Computed values

[r²SCAN] YSc2Cu3 [P4/mmm]: reflectance (λ = 450 nm) = 30 %, reflectance (λ = 550 nm) = 41 %, reflectance (λ = 633 nm) = 45 %, reflectance (λ = 650 nm) = 48 %
[r²SCAN] Pt6Cu5P [C2/m]: reflectance (λ = 450 nm) = 54 %, reflectance (λ = 550 nm) = 59 %, reflectance (λ = 633 nm) = 59 %, reflectance (λ = 650 nm) = 59 %